Calculated properties

Ag2 S6 Se1 V3 [Amm2] was studied in r2SCAN, where its total magnetic moment equals 0.00 μB/formula unit.
Ag2USb2S6 [C2/m] was studied in r2SCAN, where its magnetic moment per formula unit equals 0.00 μB.
Al1 Ca2 Pd2 [C2/c] was studied in r2SCAN, where its net magnetic moment equals 0.00 μB/formula unit.
Within r2SCAN, Ge1 La2 Te1 [P6₃/mmc] is found to have a net moment per formula unit of 0.00 μB.
Within r2SCAN, PdO2 [P42/mnm] (remark: the magnetic order is undecided) is found to have a magnetic moment per formula unit of 0.14 μB.
Ag1 Cs2 Cu1 F6 [I4/mmm] was studied in r2SCAN, where its magnetic moment equals 0.00 μB/formula unit.
Ba1 Ce2 Co1 S5 [I4/mcm] was studied in r2SCAN, where its net magnetic moment equals 0.00 μB/formula unit.
Within rev-vdW-DF2, HfAu2 [I4/mmm] is found to have a magnetic moment of 0.00 μB per formula unit.
Within r2SCAN, Ge1 Ni7 [P6̄m2] is found to have a net moment of 3.85 μB/formula unit.
B4 Hf1 Ho1 [P6/mmm] was studied in r2SCAN (remark: 4f moments left out), where its magnetic moment equals 0.00 μB per formula unit.
Fe3 Ge1 Ni12 [Im3̄m] was studied in r2SCAN, where its total spin moment equals 17.05 μB/formula unit.
beta-MoNi₄ was studied in r2SCAN, where its total magnetic moment equals 0.00 μB/formula unit.
Within r2SCAN, Co1 Ga2 Mn3 V2 [R3m] (remark: doubtful) is found to have a magnetic moment per formula unit of 7.68 μB.
CaCe2ZrO6 [R-3] was studied in HSE06 (remark: another spin order may be lower), where its magnetic moment per formula unit equals 2.0 μB.
Within r2SCAN, Al1 Ir2 Sc1 [Fm3̄m] is found to have a total spin moment per formula unit of 0.00 μB.
Co3InN [Pm-3m] was studied in SOGGA, where its net magnetic moment equals 2.56 μB per formula unit.
Within PBEsol+SOC, Fe3 Ge1 [Fm3̄m] is found to have a net magnetic moment per formula unit of 5.65 μB.
Co2 O10 Sr5 Ta1 [P1] was studied in PBE+U (remark: another spin order may be lower), where its total magnetic moment equals 5.00 μB/formula unit.
Co1 In2 Ni1 [P4/mmm] was studied in PBEsol (remark: another spin order may be lower), where its net moment equals 0.72 μB per formula unit.
Within r2SCAN+rVV10, Fe4 Na1 S4 [P2/m] is found to have a magnetic moment of 0.00 μB/formula unit.
Within r2SCAN+U, F5 Mg1 Mn1 [P1̄] is found to have a magnetic moment per formula unit of 0.00 μB.
Y3ScO6 [Pm] was studied in r2SCAN, where its total spin moment equals 0.00 μB per formula unit.
Within HSE06, Co3 Fe1 N2 Ni2 Zn2 [Fmmm] (remark: another spin order may be lower) is found to have a net moment per formula unit of 7.45 μB.
Within MS-B86bl, Cu2 O4 Si1 [I4̄2d] (remark: other calculations of this phase find no net moment) is found to have a magnetic moment of 2.00 μB per formula unit.
Fe3 P1 [Fm3̄m] was studied in r2SCAN, where its net moment per formula unit equals 6.2 μB.
Within r2SCAN, Al3 Mn1 Rh2 Ti3 [P6̄2m] is found to have a net magnetic moment of 0.00 μB per formula unit.
Within r2SCAN+rVV10, Sn2Se3 [Pnma] is found to have a total magnetic moment of 0.00 μB/formula unit.
Al1 K4 Se3 [C2/m] was studied in r2SCAN+rVV10, where its total spin moment per formula unit equals 0.00 μB.
Mn1 Pt1 Sb6 [C2/m] was studied in r2SCAN, where its net magnetic moment equals 0.00 μB per formula unit.
Within r2SCAN, Al2 B2 C1 [P6₃/mmc] is found to have a net moment of 0.00 μB/formula unit.
Within r2SCAN, As2 Be1 Ca1 [I4/mmm] is found to have a net moment per formula unit of 0.00 μB.
InGa5N4 [P3m1] was studied in r2SCAN, where its magnetic moment equals 0.00 μB per formula unit.